Computed values

## Ca6ZrO8 (#225)
r²SCAN results
unit cell volume (60 atoms): 868.9 Å³

## Sn2GeTe2Se2 (C2/m)
r²SCAN results
unit cell volume (14 atoms): 396.8 Å³